Calculated properties

r2SCAN+rVV10 gives KCuCl2 (No. 166) an electron effective mass of 0.66 electron masses. r²SCAN predicts that Au2Ga2Sn (No. 194) has a field gradient Vzz (Ga) of -1.66 ×10²¹ V/m², a field gradient's asymmetry (Ga) of 0.00, a quadrupole coupling size (Ga) of 6.86 MHz, a highest NQR line (Ga) of 3.43 MHz, a field gradient Vzz (Sn) of 10.1 ×10²¹ V/m² and a field gradient's asymmetry (Sn) of 0.00. r²SCAN gives TaSi2 (No. 63) a lowest optical phonon at the zone centre (negative if imaginary) of 74.43 cm⁻¹. r2SCANh predicts that ordered K0.5Li0.5O (No. 67) has a formation energy of -1.3 eV per atom. r2SCAN+rVV10 predicts that In2SnSe4 (No. 12) has a states at Fermi level with spin-orbit coupling of 0.04 per eV per atom. r2SCAN+U gives Rb2TlUCl8 (No. 10) a magnetic moment of 0.1 μB per atom. r2SCAN + spin-orbit coupling predicts that n-type carriers in ordered CuIn0.5Al0.5S2 (No. 121) (remark: The undoped crystal's own electrons and holes change the coefficient by 10 μV/K or more up to 10¹⁸ per cm³ at 900 K, and the second set's often at heavier doping and lower temperature too. Those values hang on the gap, and on giving electrons and holes the same relaxation time. r2SCAN usually makes a gap too narrow. HSE06 gives these bands a gap of 1.75 eV) has a Seebeck coefficient at 900 K (doping 1e+18 per cm³) of -422 μV/K, a Seebeck coefficient at 900 K (doping 1e+19 per cm³) of -258 μV/K and a Seebeck coefficient at 900 K (doping 1e+20 per cm³) of -112 μV/K. LDA gives GeS2 (No. 137) an energy relative to the I-42d structure of 20.24 meV/atom.